Calculated properties

r²SCAN+rVV10 gives Be4CdTe5(100) surface [I-4m2, No. 119] (outermost layer Be4CdTe5, subsurface Be4CdTe5) a filled surface states above valence top of 0.14 eV, an empty surface states below conduction bottom of 0.34 eV and a tensile surface stress averaged over directions of 0.4 N/m.
r2SCAN gives MgSb2O6(110) surface [P42/mnm, No. 136] (outermost layer 3 O, subsurface Mg2Sb4O6) a filled surface states above valence top of 0.81 eV, an empty surface states below conduction bottom of 0.24 eV and a tensile surface stress averaged over directions of 0.3 N/m.
r²SCAN+U predicts that Mo2FeNaO8(100) surface [C2/c, No. 15] (outermost layer O, subsurface MoO and O) has a filled surface states above valence top of 0.73 eV and a tensile surface stress averaged over directions of -0.3 N/m.
r2SCAN gives BiAsO4(011) surface [P21/c, No. 14] (outermost layer O, subsurface O and BiAs) a filled surface states above valence top of 0.34 eV and a tensile surface stress averaged over directions of 0.5 N/m.
r2SCAN predicts that FeAgCa2O3Se(102) surface [P4/nmm, No. 129] (outermost layer half a layer of O, subsurface Fe, half a layer of O and Ca) has a filled surface states above valence top of 0.80 eV, an empty surface states below conduction bottom of 0.35 eV and a tensile surface stress averaged over directions of 1.4 N/m.
r2SCAN gives a (100) slab of aluminium cyclohexaphosphate (AlP3O9) (outermost layer 2 O, subsurface Al) a filled surface states above valence top of 0.91 eV, an empty surface states below conduction bottom of 0.97 eV and a tensile surface stress averaged over directions of 1.6 N/m.
r2SCAN gives B1 CsF(110) surface (outermost layer half a layer of CsF, subsurface CsF) a filled surface states above valence top of 0.12 eV and a tensile surface stress averaged over directions of 0.2 N/m.
r2SCAN gives SmBO3(010) surface [P-1, No. 2] (outermost layer O, subsurface O and Sm) (remark: 4f levels left out) a filled surface states above valence top of 0.62 eV, an empty surface states below conduction bottom of 0.58 eV and a tensile surface stress averaged over directions of 1.5 N/m.
r2SCAN gives Ba(ClO4)2·3H2O(11-22) surface [P63/m, No. 176] (outermost layer O, subsurface half a layer of H and 2 O) a filled surface states above valence top of 0.34 eV and a tensile surface stress averaged over directions of 0.3 N/m.
r2SCAN predicts that CaSr3O4(201) surface [Cmmm, No. 65] (outermost layer CaSr3O4, subsurface CaSr3O4) has a filled surface states above valence top of 0.23 eV, an empty surface states below conduction bottom of 0.53 eV and a tensile surface stress averaged over directions of 1.8 N/m.
r2SCAN predicts that the (100) surface of Li5La5Si4N12 [P-4b2] (ending in Si over LiN) has a filled surface states above valence top of 0.27 eV, an empty surface states below conduction bottom of 0.13 eV and a tensile surface stress averaged over directions of 0.7 N/m.
r2SCAN predicts that YAsP4(10-1) surface [P21/m, No. 11] (outermost layer As (out of YAs), subsurface Y (out of YAs) and 2 P) has a filled surface states above valence top of 0.19 eV and a tensile surface stress averaged over directions of 1.1 N/m.
r2SCAN predicts that a (100) slab of shimazakiite-4O (Ca2B2O5) (outermost layer CaO (out of Ca2BO4), subsurface CaBO3 (out of Ca2BO4) and B) has a filled surface states above valence top of 0.30 eV, an empty surface states below conduction bottom of 0.81 eV and a tensile surface stress averaged over directions of -0.1 N/m.
r2SCAN gives SnAgLa3S7(10-10) surface [P63, No. 173] (outermost layer S, subsurface S and La) a filled surface states above valence top of 0.15 eV and a tensile surface stress averaged over directions of 0.9 N/m.